First-principles data

[TM] orthorhombic InB3P2As2 in No. 38: unit cell volume = 253.5 Å³, number of formula units Z = 2
[r²SCAN+rVV10] monoclinic BaSbSe2F in No. 11: unit cell volume (Z = 2) = 261.9 Å³
[PET-OMat-S (machine-learned potential)] ZrMo5 in P4/mmm: unit cell volume (Z = 1) = 100.1 Å³
[DFT (PBE)] rhombohedral ordered Cd0.5Zn0.5Se in No. 160: unit cell volume (hexagonal axes) = 320.3 Å³, number of atoms in the cell = 12